## Mg2WN3 (magnesium tungsten nitride) [C2/c]
DFT-r2SCAN results
width of the photon-energy interval showing hyperbolic behaviour: 0.54 eV
C*: 14
perceptual lightness L*: 50
redness (a*): 14
b*: 1
solar absorptance of a flat surface: 72 %

## yttrium disilicide (YSi2) [P6/mmm]
DFT-r2SCAN results
width of the photon-energy interval showing hyperbolic behaviour: 0.00 eV
C*: 4
perceptual lightness L*: 87
redness (a*): 0.00
b*: 4
lowest of the three principal plasma energies: 5.28 eV

## tantalum monoboride (TaB) [Cmcm]
DFT-r2SCAN results
width of the photon-energy interval showing hyperbolic behaviour: 0.00 eV
C*: 8
perceptual lightness L*: 78
redness (a*): -1
b*: 8
lowest of the three principal plasma energies: 4.42 eV

## Pd6Si (palladium silicide) [Cmcm]
DFT-r2SCAN results
width of the photon-energy interval showing hyperbolic behaviour: 0.00 eV
C*: 4
perceptual lightness L*: 81
redness (a*): 3
b*: 3
lowest of the three principal plasma energies: 3.11 eV

## Y2Fe3Al [R-3m]
DFT-r2SCAN results
width of the photon-energy interval showing hyperbolic behaviour: 0.00 eV
C*: 2
perceptual lightness L*: 79
redness (a*): -1
b*: 1
lowest of the three principal plasma energies: 1.87 eV

## Ti2CN [Imma]
DFT-r2SCAN results
width of the photon-energy interval showing hyperbolic behaviour: 0.00 eV
C*: 8
perceptual lightness L*: 61
redness (a*): 1
b*: -8
lowest of the three principal plasma energies: 5.69 eV

## Zr4GaC2 (zirconium gallium carbide) [Cmcm]
DFT-r2SCAN results
width of the photon-energy interval showing hyperbolic behaviour: 0.00 eV
C*: 2
perceptual lightness L*: 71
redness (a*): 0.00
b*: -2
lowest of the three principal plasma energies: 2.46 eV

## Ti7Si4N13 [R-3m]
DFT-r2SCAN results
width of the photon-energy interval showing hyperbolic behaviour: 0.36 eV
C*: 16
perceptual lightness L*: 46
redness (a*): 16
b*: -4
solar absorptance of a flat surface: 52 %